First-principles data

An aluminum-on-titanium substitution (AlTi) in anatase TiO₂ was studied in r2SCAN meta-GGA, where its (-/0) acceptor level above the valence band equals 0.10 eV.

Within HSE06 hybrid DFT, a lithium-on-magnesium substitution (LiMg) in barium magnesium titanium nitride (BaMg₃TiN₄) [Cm, #8] (Wyckoff position 2a (0.18, 0, 0.56)) is found to have a (-/0) acceptor level above the valence band of 0.73 eV and a (-/0) acceptor level below the conduction band of 2.60 eV.

Within r2SCAN with HSE06 band edges, interstitial Al in GaAl2As3 [Cc] (remark: further charges may be stable) is found to have a (0/+) donor level above the valence band of 2.04 eV and a (0/+) donor level below the conduction band of 0.04 eV.

A defect pair of a zinc-on-gallium substitution and a zinc-on-gallium substitution (ZnGa–ZnGa) in gallium phosphide (GaP) was studied in HSE06 hybrid DFT, where its (-/0) acceptor level above the valence band equals 0.10 eV, its (-/0) acceptor level below the conduction band equals 2.14 eV, its (2-/-) double acceptor level above the valence band equals 0.38 eV and its (2-/-) double acceptor level below the conduction band equals 1.86 eV.

A palladium vacancy (VPd) in titanium palladium aluminum antimonide (Ti₂Pd₂AlSb) [I4̄2d, #122] was studied in r2SCAN with HSE06 band edges (remark: further charges may be stable), where its (0/+) donor level above the valence band equals 0.20 eV and its (0/+) donor level below the conduction band equals 0.66 eV.

Within r2SCAN meta-GGA, La on Hf's site next to S on O's site in monoclinic HfO2 [P21/c] (remark: La_Hf–S_O(+5) may not be converged; the host may rearrange around La_Hf–S_O(+3); the host may rearrange around La_Hf–S_O(+5); a level of La_Hf–S_O may be missing) is found to have a (3+/5+) transition level above the valence band of 0.38 eV.

An aluminum–oxygen divacancy (VAl–VO) in theta-Al₂O₃ was studied in r2SCAN meta-GGA, where its (0/+) donor level above the valence band equals 0.14 eV, its (-/0) acceptor level above the valence band equals 0.84 eV, its (2-/-) double acceptor level above the valence band equals 4.37 eV and its (3-/2-) triple acceptor level above the valence band equals 4.83 eV.

Within r2SCAN+rVV10 with HSE06 band edges, N on S's site in CdIn4As4S [R3m] is found to have a (-/0) acceptor level above the valence band of 0.04 eV and a (-/0) acceptor level below the conduction band of 0.44 eV.

A sulfur vacancy (VS) in silver zinc indium sulfide (AgZn₂InS₄) [I4̄2m, #121] was studied in HSE06 hybrid DFT, where its (0/2+) transition level above the valence band equals 0.89 eV and its (0/2+) transition level below the conduction band equals 1.28 eV.

A fluorine-on-selenium substitution (FSe) in MgCdTeSe [R3m, #160] was studied in r2SCAN+rVV10 with HSE06 band edges, where its (-/+) transition level above the valence band equals 1.06 eV and its (-/+) transition level below the conduction band equals 0.77 eV.

A phosphorus-on-sulfur substitution (PS) in 1T-ZrS₂ was studied in HSE06 hybrid DFT, where its (-/3+) transition level above the valence band equals 0.85 eV and its (-/3+) transition level below the conduction band equals 0.86 eV.

A defect pair of a tin-on-indium substitution and a tungsten-on-indium substitution (SnIn–WIn) in indium gallium zinc oxide (InGaZnO₄) [P2/m, #10] (chemically ordered alloy) was studied in r2SCAN meta-GGA, where its (2+/3+) triple donor level above the valence band equals 1.42 eV.

Te on As's site next to interstitial H in zinc-blende GaAs [F-43m] was studied in HSE06 hybrid DFT, where its (0/2+) transition level above the valence band equals 0.32 eV and its (0/2+) transition level below the conduction band equals 1.03 eV.

Within PBE0, a defect pair of a germanium-on-gallium substitution and interstitial hydrogen (Ge_Ga–Hᵢ) in beta-Ga₂O₃ [C2/m, #12] is found to have a (0/2+) transition level above the valence band of 4.15 eV.

Cr on Y's site in RbYS2 [R-3m] was studied in DD-RSH-CAM, where its (0/2+) transition level above the valence band equals 0.78 eV, its (0/2+) transition level below the conduction band equals 3.29 eV, its (-/0) acceptor level above the valence band equals 2.33 eV and its (-/0) acceptor level below the conduction band equals 1.74 eV.

Within DD-RSH-CAM, Mg on Tm's site in Tm4O4(BO3)Cl [P21/c] (site 4e at 0.32 0.61 0.78) (remark: 4f levels left out) is found to have a (+/2+) double donor level above the valence band of 1.59 eV, a (+/2+) double donor level below the conduction band of 6.48 eV, a (-/+) transition level above the valence band of 2.28 eV and a (-/+) transition level below the conduction band of 5.79 eV.

Substitutional Dy on the Sn site in ZrSnF6 [#13] was studied in r2SCAN+rVV10 with HSE06 band edges (remark: 4f levels left out), where its (0/+) donor level above the valence band equals 3.58 eV and its (0/+) donor level below the conduction band equals 1.44 eV.

Within r2SCAN+rVV10 with HSE06 band edges, a nitrogen-on-selenium substitution (NSe) in As₂SeS₂ [P2₁/c, #14] is found to have a (0/+) donor level above the valence band of 0.22 eV, a (0/+) donor level below the conduction band of 1.58 eV, a (-/0) acceptor level above the valence band of 0.62 eV and a (-/0) acceptor level below the conduction band of 1.18 eV.

Within DD-RSH-CAM, a silver-on-magnesium antisite (Ag_Mg) in silver magnesium vanadium oxide (AgMgVO₄) [Pnma, #62] is found to have a (0/+) donor level above the valence band of 0.33 eV, a (0/+) donor level below the conduction band of 4.91 eV, a (-/0) acceptor level above the valence band of 1.75 eV and a (-/0) acceptor level below the conduction band of 3.49 eV.

A magnesium-on-yttrium substitution (MgY) in yttrium aluminum oxide (Y₃AlO₆) [Cmc2₁, #36] (on the 8b lattice site at 0.19, 0.39, 0.04) was studied in HSE06 hybrid DFT, where its (-/+) transition level above the valence band equals 1.22 eV and its (-/+) transition level below the conduction band equals 4.85 eV.

Within r2SCAN with HSE06 band edges, a copper-on-zinc antisite (CuZn) in orthorhombic Cu₂ZnGeS₄ is found to have a (-/0) acceptor level above the valence band of 0.11 eV and a (-/0) acceptor level below the conduction band of 1.66 eV.

Within r2SCAN+rVV10 with HSE06 band edges, Sb on Se's site in CsSnSe3 [P-1] (site 2i at 0.19 0.62 0.61) is found to have a (0/+) donor level above the valence band of 1.08 eV, a (0/+) donor level below the conduction band of 0.81 eV, a (-/0) acceptor level above the valence band of 1.47 eV and a (-/0) acceptor level below the conduction band of 0.42 eV.

Within r2SCAN+rVV10 with HSE06 band edges, a selenium vacancy (VSe) in HgCd₂Te₂Se [Cmc2₁, #36] is found to have a (0/2+) transition level above the valence band of 0.33 eV and a (0/2+) transition level below the conduction band of 0.68 eV.

An antimony-on-tellurium substitution (SbTe) in CdMoTeO₆ [P4̄2₁m, #113] was studied in HSE06 hybrid DFT, where its (-/+) transition level above the valence band equals 1.95 eV and its (-/+) transition level below the conduction band equals 2.37 eV.

Within DD-RSH-CAM, a sulfur-on-oxygen substitution (SO) in cubic La₂O₃ (remark: further charges may be stable) is found to have a (0/2+) transition level above the valence band of 2.74 eV, a (0/2+) transition level below the conduction band of 3.48 eV, a (-/0) acceptor level above the valence band of 5.46 eV and a (-/0) acceptor level below the conduction band of 0.76 eV.

Within r2SCAN with HSE06 band edges, a fluorine-on-oxygen substitution (FO) in SrAl₂GeO₆ [C2/c, #15] (Wyckoff position 8f (0.18, 0.02, 0.08)) (remark: further charges may be stable) is found to have a (0/+) donor level above the valence band of 4.29 eV and a (0/+) donor level below the conduction band of 1.33 eV.

Interstitial zinc (Znᵢ) in cubic Dy₂O₃ was studied in r2SCAN with HSE06 band edges (remark: 4f levels left out), where its (0/2+) transition level above the valence band equals 4.20 eV, its (0/2+) transition level below the conduction band equals 1.28 eV, its (-/0) acceptor level above the valence band equals 4.85 eV, its (-/0) acceptor level below the conduction band equals 0.63 eV, its (2-/-) double acceptor level above the valence band equals 5.26 eV and its (2-/-) double acceptor level below the conduction band equals 0.22 eV.

Within r2SCAN meta-GGA, F on S's site next to N on S's site in 2H-MoS2 [P63/mmc] is found to have a (-/0) acceptor level above the valence band of 0.95 eV.

Within HSE06 hybrid DFT, a chlorine-on-oxygen substitution (ClO) in fergusonite LuTaO₄ [C2/c, #15] (Wyckoff position 8f (0.16, 0.29, 0.66)) (remark: further charges may be stable) is found to have a (-/+) transition level above the valence band of 4.48 eV and a (-/+) transition level below the conduction band of 1.24 eV.

A native sulfur interstitial (Sᵢ) in GeSiS₃ [P2₁/c, #14] was studied in HSE06 hybrid DFT, where its (0/2+) transition level above the valence band equals 0.69 eV, its (0/2+) transition level below the conduction band equals 2.20 eV, its (2-/0) transition level above the valence band equals 1.36 eV and its (2-/0) transition level below the conduction band equals 1.54 eV.

A native sulfur interstitial (Sᵢ) in Ca₃SeS₂ [P3̄m1, #164] was studied in r2SCAN with HSE06 band edges (remark: further charges may be stable), where its (0/2+) transition level above the valence band equals 0.17 eV, its (0/2+) transition level below the conduction band equals 2.94 eV, its (2-/0) transition level above the valence band equals 3.04 eV and its (2-/0) transition level below the conduction band equals 0.07 eV.

Within HSE06 hybrid DFT, an aluminum-on-germanium substitution (AlGe) in Cu₂CdGeTe₂Se₂ [Fmm2, #42] is found to have a (-/0) acceptor level above the valence band of 0.03 eV and a (-/0) acceptor level below the conduction band of 0.58 eV.